Computed values

- rhombohedral TlSmSe2 [#166], electrons in the conduction band: r2SCAN+SOC Seebeck coefficient at 300 K (doping 1e+18 per cm³) -630 μV/K, Seebeck coefficient at 300 K (doping 1e+19 per cm³) -432 μV/K, Seebeck coefficient at 300 K (doping 1e+20 per cm³) -239 μV/K, Seebeck coefficient at 300 K (doping 1e+21 per cm³) -74 μV/K
- monoclinic BiAlTe3 [#11]: optB86b-vdW hole mass (harmonic mean over directions) 0.285 m_e
- Mg5MnSe6 [C2/m]: DFT-r2SCAN rms displacement at 298 K (Mg, a) 0.106 Å, rms displacement at 298 K (Mg, b) 0.106 Å, rms displacement at 298 K (Mg, c) 0.107 Å, rms displacement at 298 K (Mn, a) 0.108 Å, rms displacement at 298 K (Mn, b) 0.108 Å, rms displacement at 298 K (Mn, c) 0.109 Å
- Nb5Pd4As4 [I4/m]: DFT-r2SCAN unscreened plasma energy of free electrons 2.42 eV, least unscreened plasma energy over polarisations 2.31 eV, lowest plasmon 21.16 eV, sunlight absorbed by an opaque piece 44 %, daylight through a 10 nm film 22 %, width of hyperbolic range 0.00 eV